formula & space group & functional & remark & result \\
\hline
Li$_6$KPO$_6$ & R$\bar{3}$m, No. 166 & HSE06+BSE & - & binding energy of the lowest direct exciton 0.878 eV; refractive index at 589 nm with excitons 1.767 \\
a-As$_{10}$Se$_{76}$S$_{14}$ (at.%) & - & r2SCAN+rVV10 & a learned potential made the glass & harmonic heat capacity (500 K) 0.339 J/(g K); harmonic heat capacity (600 K) 0.341 J/(g K) \\